First-principles data

InBN2 (P-3m1) by PET-OMat-S (machine-learned potential) → cell volume V (Z = 2) 108.6 Å³
CaNi2Si2 (I4/mmm) by r2SCAN → cell volume V (10 atoms) 151.1 Å³
KBaHgSb (P4/nmm) by r2SCAN → cell volume V (8 atoms) 293.8 Å³
CuAl (P2/m) by LDA → cell volume V (Z = 3) 76.63 Å³, volume per atom 12.77 Å³